1. LaLuO3 (space group Pnma), O vacancy, site 4c at 0.45 0.25 0.62, in the growth that favours it most: r²SCAN with HSE06 band edges (remark: further charges may be stable) defect formation energy at mid-gap -0.14 eV
2. Sr2YTaO6 (space group C2/m, no. 12): DFT (r2SCAN) effective hole mass along a direction tilted 13° from the c axis 2.2 m0, hole mass along the b-axis 3.5 m0, mh* (13° from a*) 5.0 m0
3. BiIn2Te4 (space group P4/nnc), at 300 K: r²SCAN+rVV10 phonon frequency below which 50% of the heat is carried 22 1/cm, phonon frequency below which 90% of the heat is carried 75 1/cm
4. Bi6SeO12 (space group R-3), holes: r²SCAN + spin-orbit coupling thermopower S with 1e+18 carriers/cm³ at 300 K 652 μV/K, thermopower S with 1e+19 carriers/cm³ at 300 K 455 μV/K, thermopower S with 1e+20 carriers/cm³ at 300 K 262 μV/K, thermopower S with 1e+21 carriers/cm³ at 300 K 102 μV/K
5. TlTmS2 (10-110) (space group R-3m, no. 166), S termination above TlTm: r²SCAN+rVV10 surface energy 0.6 J m⁻²
6. HfZr5Zn4 (space group P4/mmm): isotropic Eliashberg theory in r²SCAN r2SCAN superconducting transition temperature from isotropic Eliashberg theory 2.2 K
7. Ti2N2O (space group I4/mmm, no. 139), using the Zr2N2O cell parameters: DFT (PBEsol) (remark: doubtful) ⟨ε∞⟩ 9.623, static refractive index n(0) averaged over directions 3.102
8. HfFe2Pd9 (space group P-3m1): vdW-DF-cx (remark: not the ground state) theoretical band gap Eg 0.0 eV
9. cubic spinel Ge3N4, As substituting for Ge, crystallographic site 16d, x/a = 0.5, y/b = 0.5, z/c = 0.5: r²SCAN with HSE06 band edges number of unpaired electrons per defect of charge +1 0.00, number of unpaired electrons per defect of charge 0 1, number of unpaired electrons per defect of charge -1 0.00
10. Mg7Rh2In2 (space group Immm, no. 71): DFT (r2SCAN) average net Bader charge per Mg atom 1.42 e, average net Bader charge per Rh atom -3.52 e, average net Bader charge per In atom -1.43 e
11. BaTb2Mn2O7 (space group C2/m): hybrid DFT (HSE06) (remark: 4f moments left out) magnitude of the largest Mn magnetic moment within atomic spheres 3.49 Bohr magnetons
12. K2Ti(BO3)2 (space group R-3m, no. 166): DFT (r2SCAN) mh* (ab plane) 1.1 m0, hole mass parallel to the c-axis 45 m0
13. Sc4Ru2GaSn (space group R-3m): DFT (r2SCAN) electric field gradient Vzz at Ru -0.28 ×10²¹ V/m², ruthenium electric field gradient (EFG) asymmetry parameter 0.00, abs(CQ) for Ru 3.17 MHz, highest-frequency Ru NQR line 0.951 MHz, electric field gradient Vzz at Ga -0.12 ×10²¹ V/m², gallium electric field gradient (EFG) asymmetry parameter 0.00
14. Ir3Ga (space group I4/mmm, no. 139): DFT (r2SCAN) unscreened Drude plasma frequency ħω_p 3.30 eV, minimum unscreened plasma energy over polarizations 2.40 eV, lowest plasmon energy 15.35 eV, solar-weighted absorptance of an optically thick sample 38 %, visible light transmittance of a 10 nm film 11 %, hyperbolic bandwidth 0.00 eV
15. MgIn2 (space group Cmmm, no. 65): PET-OMAD-S (machine-learned potential) highest Γ-point phonon frequency of the simulation cell 237.5 1/cm
16. In3Al3PSb5 (space group P3m1, no. 156): DFT (PBEsol) wavenumber of the lowest-lying optical phonon at the Brillouin zone centre (negative if imaginary) 25.43 1/cm